First-principles data

## Ti2Ni5Ir in Pbam, 193Ir Mössbauer spectrum
DFT-r2SCAN results
isomer shift against Ir metal (Ir): 1.39 mm/s

## Ga₃IrBa₄ in Pmm2, #25, iridium-193 Mössbauer spectra
DFT-r2SCAN results
isomer shift against Ir metal (Ir): 1.34 mm/s

## Ir3InB in Pm-3m, 193Ir Mössbauer spectrum
DFT-r2SCAN results
isomer shift against Ir metal (Ir): -1.41 mm/s

## Ir₂Rh₇ in P3̄1m, #162, iridium-193 Mössbauer spectra
DFT-r2SCAN results
isomer shift against Ir metal (Ir): 0.62 mm/s

## ZnIrTi in Cmcm, #63, iridium-193 Mössbauer spectra
DFT-r2SCAN results
isomer shift against Ir metal (Ir): 1.48 mm/s

## Ir₂Y₃ in P3̄m1, #164, iridium-193 Mössbauer spectra
DFT-r2SCAN results
isomer shift against Ir metal (Ir): 2.22 mm/s

## Y5Ir2Sb in I4/mcm, 193Ir Mössbauer spectrum
DFT-r2SCAN results
isomer shift against Ir metal (Ir): 2.29 mm/s